First-principles data

Task: estimate the r2SCAN+D3(BJ) result for C4N5S3 [P-1] (at 4.5 GPa).
Answer: longest distance from S to its first shell of neighbours 1.716 Å and change in volume -14.46 %